crystal; system; method; calculated widest gap near the Fermi level [eV]; calculated gap between filled and empty levels [eV]; net spin moment of the cell [μB]; largest spin moment on one atom [μB]
MoSSe; phosphorus at the selenium position (P_Se) in a sheet, 1 out of 12; HISS; 1.117; 0.929; 1; 0.322